| crystal | space group | theory | result |
|---|---|---|---|
| K2Cu(CO3)2 | Fdd2 | r2SCAN+rVV10 | volume of the unit cell (Z = 8) 1192 Å³; volume per atom 13.55 Å³ |
| CuSc2GaO5 | P-6m2 | r²SCAN | unit cell volume 106.5 Å³; number of formula units Z 1 |
| cesium sodium protactinium sulfide (CsNaPaS3) | P2_1/m | r2SCAN+rVV10 | unit cell volume 372.6 Å³; number of atoms in the cell 12 |
| Sc2CoIn intermetallic | P4/mmm | r²SCAN | cell volume 76.44 Å³; number of formula units Z 1 |
| BaPdAlGa intermetallic | R3m | PBEsol | unit cell volume (hexagonal axes, Z = 3) 295.8 Å³ |
| Ni2AuIn intermetallic | P4/mmm | PBEsol | volume of the unit cell 56.59 Å³; number of atoms in the cell 4; volume per atom 14.15 Å³ |
| zirconium telluride (Zr5Te6) | P6_3/mmc | r2SCAN+rVV10 | volume of the conventional unit cell (Z = 2) 563.4 Å³ |
| gold aluminum sulfide (AuAlS2) | C2/c | PET-MAD-S 1.6 (machine-learned potential) | cell volume V 303.7 Å³; number of formula units Z 4; volume per atom 18.98 Å³ |
| titanium molybdenum silicide (TiMoSi4) | Amm2 | PET-OMat-S (machine-learned potential) | cell volume 170.0 Å³; number of atoms in the cell 12 |
| RbAu3Sn | R3m | TM | unit cell volume (hexagonal axes, Z = 3) 406.2 Å³ |
| CaF2-type platinum dialuminide | - | r²SCAN | cell volume V (Z = 4) 205.8 Å³ |
| ordered HgS0.4Se0.6 | Cm | PBEsol | cell volume V 551.2 Å³; number of atoms in the cell 20 |
| lead indium telluride (PbIn4Te3) | I4/mcm | r2SCAN+rVV10 | volume of the conventional unit cell (32 atoms) 982.7 Å³ |
| TaNbRu6 | P4/mmm | GAM | unit cell volume 117.7 Å³; number of formula units Z 1 |
| Li2MgI4 | C2/m | HSE06 | cell volume V (14 atoms) 471.2 Å³ |
| Ta2GeB | P6_3/mmc | r²SCAN | unit cell volume 117.4 Å³; number of atoms in the cell 8 |
| sodium yttrium chloride | Fm-3m | PET-OMat-S (machine-learned potential) | volume of the unit cell 1198 Å³; number of atoms in the cell 40 |
| trisilver arsenate | Pmn2_1 | HSE06 | cell volume (Z = 2) 250.1 Å³ |
| cadmium zinc sulfide (CdZnS2) | P-4m2 | BLYP | unit cell volume 98.18 Å³; number of formula units Z 1 |
| CuPt-ordered GaInP2 | - | SevenNet-0 (machine-learned potential) | cell volume V (hexagonal axes) 283.5 Å³; number of formula units Z 3; volume per atom 23.63 Å³ |
| CsAgF3 perovskite | I4/mcm | SevenNet-0 (machine-learned potential) | volume of the unit cell (20 atoms) 380.7 Å³ |
| YAg intermetallic | Pm-3m | PBEsol | cell volume (Z = 1) 45.94 Å³ |
| Hf3FeCo8 intermetallic | R3m | r²SCAN | cell volume (hexagonal axes, 36 atoms) 473.0 Å³ |
| GePb3 | I-42d | HSE06 | unit cell volume (Z = 4) 583.7 Å³ |